According to r²SCAN+rVV10, SiBPF10 (Cm) has a net moment of 0.00 μB/formula unit.

At the r²SCAN+U level, FeSeO4F (C2/c) shows a net moment of 0.00 μB/formula unit.

At the r2SCAN meta-GGA level, W3Al2Li2TeO16 (P1) shows a net moment of 0.00 μB/formula unit.

At the DFT-LDA level, In2MnSr (I4/mmm) (remark: not the ground state) shows a net moment of 3.43 μB/formula unit.

At the r2SCAN meta-GGA level, ZnAu2Lu (R-3m) shows a net moment of 0.00 μB/formula unit.

According to r²SCAN+rVV10, Pd3Te4 (C2/m) has a net moment of 0.00 μB/formula unit.

At the HSE06+D3 level, Sn2K2O3 (R-3m) shows a net moment of 0.00 μB/formula unit.

At the r2SCAN meta-GGA level, CoZr2H5 (I4cm) shows a net moment of 1.24 μB/formula unit.